First-principles data

[vdW-DF-cx] In3Ga2As5 (C2): calculated E_gap (HOMO-LUMO) = 0.015 eV
[r2SCAN] Sc2AlN (No. 194): ΔEf = -1.24 eV atom⁻¹
[PBEsol+DMFT] MnCoAl2 (No. 225), neutral Co vacancy defect, 32-atom cell: largest screened d-shell local moment in the paramagnetic phase = 2.237 μB, largest instantaneous d-electron local moment = 2.711 μB
[r2SCAN+U] ErCrO4 (I4122): in-plane (ab) hole effective mass = 8.7 m_e, hole mass parallel to the c-axis = 2.6 m_e